DFT results

Within DFT-r2SCAN, tetragonal AlCo<sub>2</sub>Ta<sub>2</sub>Sb (#122) (T/K = 600) is found to have an a-axis lattice thermal conductivity of a single 100 nm grain of 5.6 W/m·K, a lattice contribution to the thermal conductivity along b within one grain of size 100 nm of 5.6 W/m·K and a c-axis κ<sub>ph</sub> within one 100 nm crystallite of 4.5 W/m·K.